DFT results

| crystal | symmetry | functional | result |
|---|---|---|---|
| Hf$_3$Ti$_2$In | Cmmm, no. 65 | AM05 | unit cell volume (12 atoms) 237.3 Å³ |
| RhSbS | Pmn2$_1$, no. 31 | r2SCAN meta-GGA | unit cell volume 115.6 Å³; number of formula units Z 2 |
| Ti$_3$CoNi$_3$Zn | Cm, no. 8 | DFT (PBEsol) | unit cell volume 201.4 Å³; number of atoms in the cell 16; volume per atom 12.58 Å³ |
| Cu$_2$NbO$_4$F | P2$_1$/c, no. 14 | r2SCAN meta-GGA | unit cell volume (32 atoms) 377.0 Å³; volume per atom 11.78 Å³ |